DFT results

- Y₇Mg (space group Fm-3m, #225): DFT-r2SCAN formation energy 0.07 eV per atom
- NiGeS (space group Pca21): r2SCAN+rVV10 formation energy -0.44 eV per atom